Computed values

r²SCAN+rVV10 gives As₂Ba₆ClI₃ (C2/m) a resistivity times mean free path along worst axis of 35.9 ×10⁻¹⁶ Ω m². r2SCAN predicts that ErMo₆S₈ (R3̄) has a resistivity times mean free path along worst axis of 100 ×10⁻¹⁶ Ω m². r2SCAN predicts that Ag₃GaY₄ (R3̄m) has a resistivity times mean free path along worst axis of 16.0 ×10⁻¹⁶ Ω m². r2SCAN predicts that Ni₉SnTi₂ (P4/mmm) has a resistivity times mean free path along worst axis of 104 ×10⁻¹⁶ Ω m². r²SCAN+rVV10 gives BiLa₄NSe₂ (Cmcm) a resistivity times mean free path along worst axis of 75.1 ×10⁻¹⁶ Ω m². r2SCAN predicts that LaRuZn₂ (C2/c) has a resistivity times mean free path along worst axis of 30.3 ×10⁻¹⁶ Ω m². r2SCAN gives RhZr₃ (Cmcm) a resistivity times mean free path along worst axis of 17.9 ×10⁻¹⁶ Ω m². r2SCAN gives CoLaNi (P6̄m2) a resistivity times mean free path along worst axis of 125 ×10⁻¹⁶ Ω m². r2SCAN predicts that Al₃Cu₂Hf₂NiSc (Amm2) has a resistivity times mean free path along worst axis of 23.5 ×10⁻¹⁶ Ω m². r2SCAN gives CuSiYb (P6₃/mmc) a resistivity times mean free path along worst axis of 67.9 ×10⁻¹⁶ Ω m². r2SCAN gives Al₃Ca₂Pt₂ (C2/m) a resistivity times mean free path along worst axis of 29.9 ×10⁻¹⁶ Ω m². r2SCAN gives H₃LiMn (Pmmn) a resistivity times mean free path along worst axis of 132 ×10⁻¹⁶ Ω m² and a spin polarisation of current of 4 %.